Simulation summary

When HfNb2Au6 (space group R-3m) is calculated with r2SCAN meta-GGA, the elastic stiffness C11 is 294 GPa, the elastic stiffness C12 is 161 GPa, the elastic stiffness C13 is 92.3 GPa, the elastic stiffness C33 is 316 GPa, the elastic stiffness C44 is 37.3 GPa and the elastic stiffness C14 is -0.6 GPa.
When ordered ScTe0.5S0.5 (space group No. 194) is calculated with r2SCAN meta-GGA, the elastic stiffness C11 is 135 GPa, the elastic stiffness C12 is 57.6 GPa, the elastic stiffness C13 is 60.0 GPa, the elastic stiffness C33 is 158 GPa and the elastic stiffness C44 is 72.5 GPa.
When ZrFeGa5 (space group P4/mmm) is calculated with r2SCAN meta-GGA, the elastic stiffness C11 is 203 GPa, the elastic stiffness C12 is 40.9 GPa, the elastic stiffness C13 is 70.6 GPa, the elastic stiffness C33 is 183 GPa, the elastic stiffness C44 is 59.2 GPa and the elastic stiffness C66 is 53.2 GPa.
We ran r2SCAN meta-GGA on the rubidium scandium fluoride Rb3ScF6 (space group No. 225) (remark: elastically unstable) and found that its elastic stiffness C11 is 84.4 GPa, its elastic stiffness C12 is 10.7 GPa and its elastic stiffness C44 is -8.3 GPa.